Computed values

| Crystal | Symmetry | Theory | Result |
|---|---|---|---|
| MgInMoO₄ | Imma | r2SCAN+U | volume of the unit cell 348.9 Å³; number of atoms in the cell 28 |
| AlB2 | P6/mmm | DFT (PBEsol) | volume of the unit cell (Z = 1) 25.37 Å³ |